Calculated properties

With r2SCAN shifted to the HSE06 gap, we obtain for FeGeOS (Pca2_1) a calculated onset above band gap of 0.17 eV, an onset of direct absorption at 10 per μm of 2.39 eV, a direct absorption at 589 nm of 0.00 per μm and an efficiency of an ideal solar cell 0.5 μm thick by direct absorption of 14.6 %.

With r2SCAN shifted to the HSE06 gap + spin-orbit coupling, we obtain for Tl2SrTe2 (R-3m) a calculated onset above band gap of 0.25 eV, an onset of direct absorption at 10 per μm of 2.27 eV, a direct absorption at 589 nm of 6.6 per μm and an efficiency of an ideal solar cell 0.5 μm thick by direct absorption of 25.4 %.

With r2SCAN shifted to the HSE06 gap, we obtain for Tl2CuF8 (C2/m) a calculated onset above band gap of 0.74 eV, an onset of direct absorption at 10 per μm of 4.18 eV, a direct absorption at 589 nm of 0.00 per μm and an efficiency of an ideal solar cell 0.5 μm thick by direct absorption of 4.4 %.

With r2SCAN+rVV10 shifted to the HSE06 gap, we obtain for Ag2PoI4 (I4/m) a calculated onset above band gap of 0.24 eV, an onset of direct absorption at 10 per μm of 2.99 eV, a direct absorption at 589 nm of 0.00 per μm and an efficiency of an ideal solar cell 0.5 μm thick by direct absorption of 11.5 %.

Calculations on bismuthinite (Bi2S3) (Pnma) with r2SCAN+rVV10 shifted to the HSE06 gap yield a calculated onset above band gap of 0.19 eV, an onset of direct absorption at 10 per μm of 2.43 eV, a direct absorption at 589 nm of 0.58 per μm and an efficiency of an ideal solar cell 0.5 μm thick by direct absorption of 18.5 %.

With r2SCAN+rVV10 shifted to the HSE06 gap, we obtain for MnIn2Se2S2 (C2) a calculated onset above band gap of 0.08 eV, an onset of direct absorption at 10 per μm of 3.16 eV, a direct absorption at 589 nm of 0.00 per μm and an efficiency of an ideal solar cell 0.5 μm thick by direct absorption of 14.6 %.

Calculations on BaSrAs2 (P-62m) with r2SCAN+rVV10 shifted to the HSE06 gap yield a calculated onset above band gap of 1.06 eV, an onset of direct absorption at 10 per μm of 2.12 eV, a direct absorption at 589 nm of 8.8 per μm and an efficiency of an ideal solar cell 0.5 μm thick by direct absorption of 8.4 %.

With r2SCAN+rVV10 shifted to the HSE06 gap, we obtain for Nb3OBr7 (P3m1) a calculated onset above band gap of 0.01 eV, an onset of direct absorption at 10 per μm of 1.64 eV, a direct absorption at 589 nm of 4.7 per μm and an efficiency of an ideal solar cell 0.5 μm thick by direct absorption of 25.2 %.

Calculations on Cs2RbTaTe4 (I-42m) with r2SCAN+rVV10 shifted to the HSE06 gap yield a calculated onset above band gap of 0.02 eV, an onset of direct absorption at 10 per μm of 2.56 eV, a direct absorption at 589 nm of 0.00 per μm and an efficiency of an ideal solar cell 0.5 μm thick by direct absorption of 19.6 %.

Calculations on Rb4Mg2PbSn (Amm2) with r2SCAN shifted to the HSE06 gap yield a calculated onset above band gap of 0.49 eV, an onset of direct absorption at 10 per μm of 1.41 eV, a direct absorption at 589 nm of 71 per μm and an efficiency of an ideal solar cell 0.5 μm thick by direct absorption of 2.3 %.

With r2SCAN shifted to the HSE06 gap + spin-orbit coupling, we obtain for ordered Mg0.25Hg0.75Te (I-42m) a calculated onset above band gap of 0.00 eV, an onset of direct absorption at 10 per μm of 1.99 eV, a direct absorption at 589 nm of 14 per μm and an efficiency of an ideal solar cell 0.5 μm thick by direct absorption of 16.0 %.

Calculations on IrTe2Cl (R3m) with r2SCAN shifted to the HSE06 gap + spin-orbit coupling yield a calculated onset above band gap of 0.84 eV, an onset of direct absorption at 10 per μm of 1.87 eV, a direct absorption at 589 nm of 24 per μm and an efficiency of an ideal solar cell 0.5 μm thick by direct absorption of 9.0 %.

Calculations on Na3Ca2NpS6 (C2/m) with r2SCAN shifted to the HSE06 gap yield a calculated onset above band gap of 0.11 eV, an onset of direct absorption at 10 per μm of 2.74 eV, a direct absorption at 589 nm of 1.6 per μm and an efficiency of an ideal solar cell 0.5 μm thick by direct absorption of 19.8 %.

With r2SCAN shifted to the HSE06 gap, we obtain for Hf2Pt2GaSb (I-42d) a calculated onset above band gap of 0.47 eV, an onset of direct absorption at 10 per μm of 2.17 eV, a direct absorption at 589 nm of 5.9 per μm and an efficiency of an ideal solar cell 0.5 μm thick by direct absorption of 19.0 %.

With r2SCAN+rVV10 shifted to the HSE06 gap, we obtain for MgTcBr6 (P-31m) a calculated onset above band gap of 0.23 eV, an onset of direct absorption at 10 per μm of 2.96 eV, a direct absorption at 589 nm of 0.00 per μm and an efficiency of an ideal solar cell 0.5 μm thick by direct absorption of 8.9 %.